Simulation summary

WRhCr2O8 [Cmmm] by r2SCAN+U => elastic constant (C44) 115 GPa, elastic constant (C55) 119 GPa, elastic constant (C66) 42.4 GPa
Ta2GaN [P63/mmc] by r2SCAN => elastic constant (C11) 352 GPa, elastic constant (C12) 204 GPa, elastic constant (C13) 152 GPa, elastic constant (C33) 389 GPa, elastic constant (C44) 157 GPa